Formula; Symmetry; Functional; Result
cubic RuTe2; -; DFT-r2SCAN; unit-cell volume (Z = 4) 267.3 Å³
Ag7PbP3S12; P21/c; optB88-vdW; unit-cell volume (Z = 4) 2017 Å³
YSc2N3; Immm; PET-MAD-S 1.6+D3(BJ) (machine-learned potential); unit-cell volume (12 atoms) 147.7 Å³
DySb3Se6; P21/m; r2SCAN+rVV10; "unit-cell volume 538.4 Å³; number of atoms in the cell 20"
LiSbP4O12; C2/c; DFT-r2SCAN; unit-cell volume (Z = 4) 903.6 Å³
La5AuTe4; I4/m; r2SCAN+rVV10; "unit-cell volume (Z = 2) 661.0 Å³; volume per atom 33.05 Å³"
Ag; Fm-3m; DFT-r2SCAN; "unit-cell volume 69.10 Å³; number of atoms in the cell 4"
ThCr2Si2-type LuIr2Si2; I4/mmm; DFT-PBE; unit-cell volume (Z = 2) 162.7 Å³